Calculated properties

formula, symmetry, case, theory, result
ZrAl3-type Pd₃In, -, -, BEEF-vdW, total magnetic moment per atom 0.00 μ_B/atom
intermetallic YFe₃Co₂, "Cmmm, #65", -, r²SCAN, total magnetic moment per atom 1.76 μ_B/atom
CsCl-type RhIn, "Pm3̄m, #221", -, GGA-PBE, total magnetic moment per atom 0.00 μ_B/atom
TiOF2, P4/mmm, -, r²SCAN, formation energy from the elements -3.46 eV per atom
potassium zinc platinum fluoride K₂ZnPtF₆, "Fm3̄m, #225", -, r²SCAN, total magnetic moment per atom 0.00 μ_B/atom
CaGa₂AsH₂, "P1, #1", -, r²SCAN, mass density 4.07 g cm⁻³; formation energy ΔEcp relative to the most competing phases 52 meV/atom; energy of cohesion 3.01 eV per atom
Ti2O3, P-4m2, "wavelength: 633, thickness: 10", GGA-PBEsol, lowest of the three principal plasma energies 1.38 eV; spectral width of the transparent region above the lowest plasmon frequency 0.09 eV; reflectivity R(λ = 633 nm) 52 %; plasmonic FOM (−Re ε/Im ε) at 633 nm 0.33; lightness L* 74; CIELAB a* -7
CsCl-type cesium auride, "Pm3̄m, #221", pressure: 1 GPa, GGA-PBEsol, hole eff. mass (directional harmonic avg.) 0.110 m_0